{"compound": "tetragonal CaYMgAg", "space_group": "P4mm", "method": "DFT-r2SCAN", "width of hyperbolic range [eV]": 0.00, "mean interband ε2 from 800 to 2500 nm": 33}